{"formula": "hexagonal K₂HfTe₃", "sg": "P6₃/mcm", "xc": "r2SCAN+rVV10", "formation energy [eV/atom]": -1.16}
{"formula": "tetragonal AcSnO₂Br", "sg": "I4mm", "xc": "r²SCAN", "formation energy [eV/atom]": -2.45}